Computed values

Within r2SCAN + spin-orbit coupling, holes in AgAlTeS (space group Cc, No. 9) is found to have a highest power factor over relaxation time (300 K) of 18 ×10¹⁰ W/(m K² s), a highest power factor over relaxation time (600 K) of 28 ×10¹⁰ W/(m K² s) and a highest power factor over relaxation time (900 K) of 30 ×10¹⁰ W/(m K² s).
Within DFT (r2SCAN), VCo5Ga2 (space group I4/mmm, No. 139) is found to have a reflectance (450 nm) of 62 %, a reflectance (550 nm) of 56 %, a reflectance (633 nm) of 57 % and a reflectance (650 nm) of 57 %.
monoclinic NbSe3 (001) on monoclinic HfZrO4 (001) [ferroelectric hafnia (100)] was studied in r2SCAN+rVV10 with HSE06 band edges (remark: this method failed a lab check: a barrier's change between two metals on one substrate), where its electron barrier equals 2.36 eV and its hole barrier equals 3.35 eV.
In0.4375Ga0.5625As0.3125P0.6875/InP on InP(001) was studied in HSE06 + spin-orbit coupling, where its electron barrier from the first layer into the second equals -0.049 eV, its hole barrier from the first layer into the second equals 0.326 eV, its computed first layer's gap equals 1.107 eV and its computed second layer's gap equals 1.384 eV.
a GaAsSe3(11-20) slab (space group P3m1, No. 156) was studied in r2SCAN+rVV10, where its surface energy equals 0.44 J/m2.
Within r2SCAN+rVV10, a film of CuAu (101) on Ca-ended CaTiO3 (010) (remark: this method failed a lab check: a work of adhesion's change between two substrates) is found to have a work of separation of 0.920 J/m², a work of adhesion (at most twice the metal's surface energy) of 0.920 J/m² and a contact angle of 110 degrees.
a HfPt3/AlN (0001) stack was studied in DFT (r2SCAN), where its interface energy equals 2.01 J/m².
Free carriers (electrons) in AgZn2F5 (space group Cmcm, No. 63) was studied in r2SCAN + spin-orbit coupling, where its Seebeck coefficient at 600 K (doping 1e+18 per cm³) equals -486 μV/K, its Seebeck coefficient at 600 K (doping 1e+19 per cm³) equals -290 μV/K and its Seebeck coefficient at 600 K (doping 1e+20 per cm³) equals -118 μV/K.
AgCrTeO6 (space group Cc, No. 9) was studied in r2SCAN and HSE06, where its largest longitudinal e equals 0.58 C/m², its largest longitudinal d equals 5.6 pC/N, its largest shear d equals 8.5 pC/N, its size of hydrostatic d equals 2.7 pC/N, its largest longitudinal g equals 38.5 mV m/N and its largest thickness coupling k2 equals 1.9 %.
MgCd4O5 (space group I4/m) (+1% uniaxial strain along [100]) was studied in hybrid DFT (HSE06), where its volume equals 12.5 Å³/atom.
Within DFT (r2SCAN), MnIn2Ti2S6 (space group C2/m, No. 12) is found to have a resistivity times mean free path along worst axis of 741 ×10⁻¹⁶ Ω m² and a spin polarisation of current of -4 %.
Free carriers (electrons) in Hf2Ni2GaBi (space group I-42d, No. 122) was studied in HSE06 + spin-orbit coupling, where its highest power factor over relaxation time (300 K) equals 11 ×10¹⁰ W/(m K² s), its highest power factor over relaxation time (600 K) equals 31 ×10¹⁰ W/(m K² s) and its highest power factor over relaxation time (900 K) equals 54 ×10¹⁰ W/(m K² s).